Computed values

| compound | space group | theory | result |
|---|---|---|---|
| MgCu₃S₂Se₂ | P3m1 | GGA-PBE | cell volume V (8 atoms) 165.0 Å³ |
| Na₂CuZr₂S₅ | R3m | r2SCAN+rVV10 | cell volume V (hexagonal axes) 602.4 Å³; number of atoms in the cell 30 |